DFT results

Compound & Symmetry & Theory & Im ε_inter at ħω = 3 eV & Im ε_inter at ħω = 5 eV \\
\hline
Sb2As & C2/m, no. 12 & r²SCAN+rVV10 & 7.0 & 2.0 \\
Y4SiAsSe2 & P2/m, no. 10 & r²SCAN & 8.0 & 7.3 \\